{"compound": "TaIrAu", "space_group": "No. 44", "method": "r2SCAN", "elastic modulus c44 [GPa]": 160, "elastic modulus c55 [GPa]": 77.7, "elastic modulus c66 [GPa]": 155}
{"compound": "La3SbTe2", "space_group": "C2/c", "method": "r2SCAN+rVV10", "elastic modulus c11 [GPa]": 97.9, "elastic modulus c12 [GPa]": 31.1, "elastic modulus c13 [GPa]": 48.2, "elastic modulus c22 [GPa]": 99.2, "elastic modulus c23 [GPa]": 48.6, "elastic modulus c33 [GPa]": 82.0}
{"compound": "Rh2AgZn3", "space_group": "No. 65", "method": "r2SCAN", "elastic modulus c44 [GPa]": 95.8, "elastic modulus c55 [GPa]": 96.5, "elastic modulus c66 [GPa]": 52.7}
{"compound": "C10H12CdO8", "space_group": "No. 15", "method": "r2SCAN+rVV10", "elastic modulus c44 [GPa]": 16.0, "elastic modulus c55 [GPa]": 6.2, "elastic modulus c66 [GPa]": 8.8, "elastic modulus c15 [GPa]": 0.4, "elastic modulus c25 [GPa]": 2.4, "elastic modulus c35 [GPa]": 1.5}
{"compound": "BaCuInP2", "space_group": "No. 12", "method": "r2SCAN", "remark": "elastically unstable", "elastic modulus c46 [GPa]": 1.3}
{"compound": "ZrAu2Zn2", "space_group": "No. 63", "method": "r2SCAN", "elastic modulus c44 [GPa]": 40.6, "elastic modulus c55 [GPa]": 17.0, "elastic modulus c66 [GPa]": 63.0}
{"compound": "Ag7VF12", "space_group": "No. 148", "method": "r2SCAN", "elastic modulus c11 [GPa]": 67.0, "elastic modulus c12 [GPa]": 51.1, "elastic modulus c13 [GPa]": 32.3, "elastic modulus c33 [GPa]": 41.9, "elastic modulus c44 [GPa]": 1.0, "elastic modulus c14 [GPa]": 0.1}
{"compound": "TiSeS", "space_group": "No. 160", "method": "r2SCAN+rVV10", "elastic modulus c11 [GPa]": 125, "elastic modulus c12 [GPa]": 27.6, "elastic modulus c13 [GPa]": 9.8, "elastic modulus c33 [GPa]": 38.6, "elastic modulus c44 [GPa]": 3.9, "elastic modulus c14 [GPa]": -1.1}
{"compound": "CaPtAgAl5", "space_group": "No. 44", "method": "r2SCAN", "elastic modulus c11 [GPa]": 145, "elastic modulus c12 [GPa]": 58.1, "elastic modulus c13 [GPa]": 45.4, "elastic modulus c22 [GPa]": 160, "elastic modulus c23 [GPa]": 68.9, "elastic modulus c33 [GPa]": 163}
{"compound": "SrLaMnNbO6", "space_group": "No. 7", "method": "r2SCAN+U", "elastic modulus c44 [GPa]": 81.8, "elastic modulus c55 [GPa]": 73.8, "elastic modulus c66 [GPa]": 55.0, "elastic modulus c15 [GPa]": 1.4, "elastic modulus c25 [GPa]": -4.0, "elastic modulus c35 [GPa]": 4.9}
{"compound": "Hf2Pd2GaSb", "space_group": "No. 122", "method": "r2SCAN", "elastic modulus c11 [GPa]": 196, "elastic modulus c12 [GPa]": 108, "elastic modulus c13 [GPa]": 107, "elastic modulus c33 [GPa]": 194, "elastic modulus c44 [GPa]": 73.8, "elastic modulus c66 [GPa]": 73.7}
{"compound": "Ba3Gd4O9", "space_group": "No. 146", "method": "r2SCAN", "elastic modulus c15 [GPa]": -0.2}